DFT results

## Pt₇AuO₁₆ (space group P1̄)
r²SCAN results
unit cell volume (Z = 1): 260.6 Å³

## InGa₃PSbAs₂ (space group Pmm2)
r²SCAN results
unit cell volume: 199.2 Å³
number of formula units Z: 1

## Cu₃TaS₃Te (space group R3m)
r²SCAN results
unit cell volume (hexagonal axes, 24 atoms): 529.4 Å³
volume per atom: 22.06 Å³

## Cu₂MgCl₄ (space group C2)
BEEF-vdW results
unit cell volume (14 atoms): 335.4 Å³

## BaAg3Al2 (space group P6/mmm)
r²SCAN results
unit cell volume: 131.2 Å³
number of formula units Z: 1

## Hf₄PtPd (space group P4/mmm)
r2SCAN+SOC results
unit cell volume: 115.3 Å³
number of formula units Z: 1

## Zn₂SSe (space group P3m1)
DFT-LDA results
unit cell volume: 80.94 Å³
number of formula units Z: 1

## HfZrVTe₆ (space group R3)
rVV10 results
unit cell volume (hexagonal axes): 803.7 Å³
number of atoms in the cell: 27
volume per atom: 29.77 Å³

## YSbV₂O₈ (space group P2)
HSE results
unit cell volume (Z = 1): 179.5 Å³
volume per atom: 14.96 Å³

## Ti2Nb3 (space group I4/mmm)
r²SCAN results
unit cell volume: 177.7 Å³
number of atoms in the cell: 10

## D88 Zr₅Si₃
HSE results
unit cell volume (16 atoms): 305.4 Å³

## RuTiSi₄ (space group R3̄m)
MACE-MPA-0 (machine-learned potential) results
unit cell volume (hexagonal axes): 276.1 Å³
number of formula units Z: 3